Compound  Symmetry  Functional  Remark  Result
Gd$_3$ZnC  Pm$\bar{3}$m  GGA-PBE  another spin order may be lower  net magnetic moment 22.5 μB per formula unit
Ta2VO6  P42/mnm  WC  not the ground state  M$_{tot}$ per f.u. 2.99 μ_B
BaSi2  P4332  r²SCAN  -  net magnetic moment 0.00 μB per formula unit
Ni$_2$FeS$_4$  Fd$\bar{3}$m  r²SCAN  -  total magnetic moment 1.79 μB/formula unit
Ag3Co2F7  P-1  r²SCAN+U  the magnetic order is undecided  net magnetic moment 0.00 μB per formula unit
BaTi$_2$InO$_6$  Cm  GGA-PBEsol  another spin order may be lower  magnetic moment per formula unit 0.99 μB
pyrite-type RhTe$_2$  -  r²SCAN  -  net magnetisation 0.00 μB per formula unit
Sc$_2$VN$_3$  P6$_3$/mmc  r²SCAN  -  net magnetic moment 0.00 μB per formula unit